Computed values

formula & symmetry & system & theory & remark & result \\
\hline
Ir6 Sc1 Ti5 & Immm & - & r2SCAN & - & absorption cross section per unit volume of a small sphere in water from 400 to 700 nm 8.6 μm²/μm³; absorption cross section per unit volume of a small sphere in water from 700 to 1350 nm 3.5 μm²/μm³ \\
SrV3O8 & C2/m & - & r2SCAN+DMFT at 600 K & - & magnetic-ion PDOS normalized to the total DOS at the poorer DMFT gap edge (0 when the gap is absent or determined by a wide band) 73 % \\
Co2UN2 & P21/c & - & r2SCAN & the magnetic order is undecided & maximum magnetic moment on an individual atom 1.97 Bohr magnetons; magnetisation μ$_{0M}$ 0.70 T; absolute value of the spin polarization at E$_{F}$ 60 %; energetic preference for ferromagnetism over the lowest-lying alternative ordering 0.0 meV per magnetic atom \\
La1 Na2 Pa1 Se4 & P2/m & - & r2SCAN+rVV10 & - & density of states at the Fermi level with spin-orbit coupling 0.44 per eV per atom \\
Al1 Bi2 Fe1 O6 & P4/mmm & - & r2SCAN & - & mean atomic volume 10.9 Å3/atom \\
CuAl$_{2}$(110) (I4/mcm)/SiC(110) (F$\bar{4}$3m) junction & - & - & r2SCAN+rVV10 & - & shortest distance across the interface 1.97 Å; interface dipole potential -0.502 eV \\
Na3 S6 Sc2 Ti1 & C2/m & - & r2SCAN shifted to the HSE06 gap & - & theoretical energy difference ΔE (absorption onset minus band gap) 0.17 eV; direct optical absorption onset E$_{onset}$ at 10 μm⁻¹ 2.78 eV; direct absorption coefficient at 589 nm 0.99 per μm; ideal solar cell efficiency for a 0.5 μm thick absorber with direct absorption only 18.6 % \\
Ca8In3 & P-1 & - & r2SCAN & - & n(In 5s) per atom summed over filled states 1.6; centre of gravity of the occupied In 5s states with respect to the Fermi energy -5.36 eV; n(In 5p) per atom summed over filled states 4.0; centre of gravity of the occupied In 5p states with respect to the Fermi energy -1.25 eV \\
MoPt2Si3 & Pmc21 & (110) surface & r2SCAN & - & workfunction 4.86 eV \\
Y5RhIn4 & P4/mmm & - & r2SCAN & - & magnetisation μ$_{0M}$ 0.008 T; electron spin polarisation at ε$_{F}$ 0.0 % \\
Cu1 Mn1 O6 Ru1 & P$\bar{3}$1c & - & r2SCAN+U & - & magnetisation μ$_{0M}$ 0.52 T; electron spin polarisation at ε$_{F}$ 100 % \\
I6 Na2 Po1 & I4/m & - & MVS & doubtful & hole effective mass (harmonic mean over directions) 1.377 m₀ \\
Ag3 Ni1 Y2 & Pmm2 & - & r2SCAN & elastically unstable & stiffness matrix element C$_{11}$ 84.1 GPa; stiffness matrix element C$_{12}$ 49.5 GPa; stiffness matrix element C$_{13}$ 49.2 GPa; stiffness matrix element C$_{22}$ 116 GPa; stiffness matrix element C$_{23}$ 98.7 GPa; stiffness matrix element C$_{33}$ 120 GPa \\
vanadium diantimonide & I4/mcm & - & r2SCAN & - & abs(C$_{Q}$) for Sb 133 MHz; position of the highest-frequency peak in the antimony NQR spectrum 38.3 MHz \\
triclinic copper(II) tungstate & - & - & PBE0 & - & orientation-averaged shear modulus G 53.9 GPa; orientation-averaged Young's modulus 137 GPa; orientation-averaged Poisson's ratio 0.275; elastic stiffness coefficient c$_{11}$ 182 GPa; elastic stiffness coefficient c$_{12}$ 102 GPa; elastic stiffness coefficient c$_{13}$ 99.3 GPa \\
Mg2SiO4 & Fd-3m & (100) surface & r2SCAN & - & specific surface energy 1.61 J/m2 \\
Ba4 Hf1 O8 Pb2 & I4/mmm & - & r2SCAN & doubtful: the cell and its end members may not have kept one structure & ΔE$_{mix}$ vs. Fm$\bar{3}$m Ba$_{6}$HfO$_{8}$ and Fm$\bar{3}$m Pb$_{6}$HfO$_{8}$ -17.14 meV atom⁻¹ \\
Au2 Ca5 Cu1 & Pbam & - & r2SCAN & - & T$_{vis}$ of a 10 nm film 44 %; spectral width of the hyperbolic regime 0.00 eV; absorptive part ε$_{2}$ of the interband dielectric function averaged from 800 to 2500 nm 33 \\
CdZnSe2 & P-4m2 & Zn vacancy & r2SCAN+rVV10 with HSE06 band edges & further charges may be stable & emission FWHM at room temperature for electron capture in charge state -1 0.34 eV \\
Al2O3 & C2/m & holes & r2SCAN with spin–orbit coupling & - & highest power factor normalised by the relaxation time at room temperature 12 ×10¹⁰ W/(m K² s); highest power factor normalised by the relaxation time at 600 K 22 ×10¹⁰ W/(m K² s); highest power factor normalised by the relaxation time at 900 K 28 ×10¹⁰ W/(m K² s) \\
B1 Ir2 Pd1 Y1 & P4/mmm & - & r2SCAN & - & absorptive part ε$_{2}$ of the interband dielectric function averaged from 800 to 2500 nm 24 \\
H1 Li1 Se1 & Ama2 & - & r2SCAN & - & E_above_hull 0.0 meV atom⁻¹; cohesive energy of the solid 2.89 eV per atom; ρ 2.62 g/cm^3 \\
LaSc5Ag4 & P4/mmm & - & r2SCAN & - & K$_{0}$ 66 GPa \\
Al2 As6 Ga1 In3 & Cm & biaxially strained by +2.4% in the (001) plane & vdW-DF-cx & - & median optical transition energy 3.085 eV; E$_{strained}$ − E$_{unstrained}$ 9.042 meV atom⁻¹; average in-plane normal stress (+ tensile, − compressive) 2.319 GPa \\